DFT results

Compound	Symmetry	System	Theory	Remark	Result
XeF2	I4/mmm	at 8 GPa	HSE06+BSE	-	binding energy E_bind of the lowest momentum-direct exciton 1.671 eV
LiCuSn₂TeSe₂	R3m	-	HSE06	-	calculated VBM–CBM gap 0.65 eV
Rb₂ZrBr₂Cl₄	I4/mmm	-	r²SCAN+rVV10 shifted to the HSE06 gap	-	optical absorption edge at 1 μm⁻¹ (direct transitions only) 4.42 eV; calculated optical absorption onset relative to Eg 0.17 eV; optical absorption edge at 10 μm⁻¹ (direct transitions only) 4.59 eV; α_dir(589 nm) 0.00 per μm; η_max of an ideal 0.5 μm thick solar cell (direct transitions only) 0.0 %
RaSr₂Se₃	P-3m1	-	r²SCAN+rVV10	-	me* in the ab plane 0.41 m0; electron mass parallel to the c-axis 0.42 m0
Li₃AlGeO₅	Pna2₁	-	r²SCAN	-	maximum TSM electromechanical coupling k² 10.7 %; maximum effective transverse piezoelectric stress constant of a clamped thin film 0.71 C m⁻²; maximum piezoelectric energy-harvesting figure of merit (FOM) 7.4 GPa
PdPt₄Cu	P4/mmm	-	r²SCAN	-	average QTAIM atomic volume of Pd 13.8 Å3; average QTAIM atomic volume of Pt 15.9 Å3; average QTAIM atomic volume of Cu 10.1 Å3
TiV15O24	P1	-	r²SCAN+U	the magnetic order is undecided	largest site-resolved magnetic moment 1.72 μB; saturation magnetization 0.14 T; lowest energy among non-FM spin configurations, referenced to FM -11 meV per magnetic atom
BaAl2TiO6	R-3	-	r²SCAN	-	cell length a 4.978 Å; lattice constant c 18.83 Å; ρ 4.131 g/cc; average nearest-neighbour interatomic distance 1.967 Å